DFT results

Task: estimate the DFT (r2SCAN) result for InAu5Mg4 (P4/mmm, tetragonal).
Answer: Poisson's ratio 0.40, calculated density 11 g/cm^3, incompressibility K 88.7 GPa and vl 3.21 km/s